Computed values

Within r²SCAN, the 193Ir Mössbauer resonance in Sr<sub>2</sub>Ir<sub>4</sub>Ge<sub>3</sub>As [#115] is found to have an average isomer shift relative to Ir metal of 0.02 mm/s.
Within r²SCAN, the 193Ir Mössbauer resonance in Ca<sub>6</sub>Ir<sub>2</sub>In [#71] is found to have an average isomer shift relative to Ir metal of 1.90 mm/s.
Within r²SCAN, the 193Ir Mössbauer resonance in Sc<sub>4</sub>NiIr<sub>3</sub> [#139] is found to have an average isomer shift relative to Ir metal of 1.50 mm/s.
Within r²SCAN, the 193Ir Mössbauer resonance in Sc<sub>5</sub>Ir<sub>4</sub>In [#123] is found to have an average isomer shift relative to Ir metal of 1.31 mm/s.
Within r²SCAN, the 193Ir Mössbauer resonance in Sr<sub>2</sub>TaIr<sub>4</sub>Ge<sub>3</sub> [#115] is found to have an average isomer shift relative to Ir metal of 0.45 mm/s.
The 193Ir Mössbauer resonance in Cr<sub>2</sub>Co<sub>3</sub>Ir<sub>3</sub> [#6] was studied in r²SCAN, where its average isomer shift relative to Ir metal equals 1.07 mm/s.
Within r²SCAN, the 193Ir Mössbauer resonance in MnFeIr<sub>6</sub> [#123] is found to have an average isomer shift relative to Ir metal of 0.41 mm/s.
The Mössbauer signal from 193Ir nuclei in La₆RuRhIr₂ [#146] was studied in r²SCAN, where its average isomer shift relative to Ir metal equals 3.28 mm/s.